Q: What does DFT (r2SCAN) give for VMnGa2 intermetallic (space group P4/mmm)?
A: The cell volume (4 atoms) is 56.60 Å³.

Q: What does r2SCAN+U give for the lithium thallium manganese fluoride LiTl9Mn3F24 (space group R3m)?
A: The volume of the conventional unit cell (hexagonal axes) is 1868 Å³, the number of atoms in the cell is 111 and the volume per atom is 16.83 Å³.

Q: What does r2SCANh give for Ba24AgN8F23 (space group Cm)?
A: The unit cell volume is 2572 Å³ and the number of formula units Z is 2.

Q: What does PET-OMat-S (machine-learned potential) give for the cobalt rhodium arsenide CoRh3As4 (space group Pm)?
A: The unit-cell volume (Z = 1) is 123.0 Å³.

Task: estimate the DFT (PBEsol) result for Ga3P2As (space group Imm2).
Answer: unit cell volume 251.0 Å³ and number of formula units Z 2

Q: What does hybrid DFT (HSE06) give for cubic ZnS?
A: The cell volume V (Z = 4) is 159.7 Å³.

Task: estimate the PET-OMat-S (machine-learned potential) result for BaGe3Te4 (space group Pm).
Answer: conventional cell volume (Z = 1) 261.0 Å³

Task: estimate the DFT (PBEsol) result for Cs2TeO4 (space group I4/mmm).
Answer: unit cell volume 252.1 Å³ and number of atoms in the cell 14

Task: estimate the DFT (PBE) result for GaBAs2 (space group P-4m2).
Answer: unit cell volume (4 atoms) 74.51 Å³

Task: estimate the DFT-LDA result for B31 NiSi.
Answer: cell volume 92.67 Å³, number of formula units Z 4 and volume per atom 11.58 Å³

Q: What does B3LYP give for Ni3Sn-type Mg3Cd?
A: The unit cell volume (8 atoms) is 177.6 Å³ and the volume per atom is 22.20 Å³.

Q: What does PET-MAD-S 1.6+D3(BJ) (machine-learned potential) give for HfSSe (space group P3m1)?
A: The cell volume is 70.80 Å³, the number of formula units Z is 1 and the volume per atom is 23.60 Å³.

Task: estimate the r2SCAN+rVV10 result for the nickel lead arsenide Ni5PbAs (space group P4/mmm).
Answer: cell volume V (7 atoms) 91.60 Å³

Q: What does DFT (PBEsol) give for the cesium cadmium antimonide CsCdSb (space group P6_3mc)?
A: The unit cell volume (6 atoms) is 261.2 Å³ and the volume per atom is 43.53 Å³.

Task: estimate the r2SCAN+rVV10 result for Ba3Sr3Sb4As2 (space group P-62m).
Answer: volume of the conventional unit cell 453.0 Å³ and number of atoms in the cell 12

Q: What does PET-OMat-S (machine-learned potential) give for PbSi7C5Ge3 (space group Pm) (remark: doubtful: the cell isn't fully relaxed)?
A: The volume of the conventional unit cell (16 atoms) is 241.1 Å³ and the volume per atom is 15.07 Å³.

Q: What does DFT (PBEsol) give for Mg2RuRhNi4C2 (space group I4/mmm)?
A: The cell volume V (Z = 2) is 228.9 Å³.

Q: What does PET-OMat-S (machine-learned potential) give for rock-salt HfN (space group Fm-3m)?
A: The cell volume (8 atoms) is 93.20 Å³.

Q: What does MACE-MPA-0 (machine-learned potential) give for SrSbAsO6 (space group P312)?
A: The unit cell volume is 125.6 Å³ and the number of atoms in the cell is 9.

Q: What does r2SCAN+rVV10 give for Rb2CuSbCl6 (space group Fm-3m)?
A: The unit-cell volume (40 atoms) is 1066 Å³.

Q: What does r2SCAN+rVV10 give for the copper zirconium sulfide Cu4ZrS4 (space group P-43m)?
A: The unit cell volume (Z = 1) is 162.8 Å³.

Task: estimate the PBE+U result for the vanadium bismuth oxide V4BiO10 (space group C2/m).
Answer: unit cell volume 765.6 Å³ and number of formula units Z 4

Task: estimate the DFT (PBE) result for Pb3C2Ge (space group P3m1).
Answer: volume of the unit cell 141.9 Å³, number of atoms in the cell 6 and volume per atom 23.65 Å³

Q: What does SevenNet-l3i5 (machine-learned potential) give for the copper zinc antimonide Cu3Zn2Sb (space group P-3m1)?
A: The volume of the conventional unit cell (6 atoms) is 92.49 Å³.

Task: estimate the r2SCAN-L result for ScCu4Cd intermetallic (space group F-43m).
Answer: unit cell volume (Z = 4) 349.3 Å³ and volume per atom 14.55 Å³

Task: estimate the r2SCAN+SOC result for CuNbGe (space group I4/mmm).
Answer: cell volume V 177.0 Å³ and number of formula units Z 4

Q: What does DFT (r2SCAN) give for Rb2Cd2F4BrCl (space group I4mm)?
A: The unit cell volume (20 atoms) is 472.9 Å³.

Task: estimate the DFT (r2SCAN) result for TiMoPtAl5 intermetallic (space group Pmm2).
Answer: cell volume V 120.9 Å³ and number of formula units Z 1

Task: estimate the DFT (PBE) result for CsGaSi2S6 (space group P1).
Answer: cell volume (Z = 1) 256.2 Å³

Task: estimate the DFT (r2SCAN) result for TaMnPt6 intermetallic (space group P4/mmm).
Answer: volume of the conventional unit cell 123.0 Å³ and number of formula units Z 1

Task: estimate the EAM (force field) result for Fe7Pt intermetallic (space group Cmmm).
Answer: unit cell volume 184.7 Å³ and number of formula units Z 2

Task: estimate the DFT (r2SCAN) result for V2CoGa intermetallic (space group Immm).
Answer: unit-cell volume 98.69 Å³ and number of formula units Z 2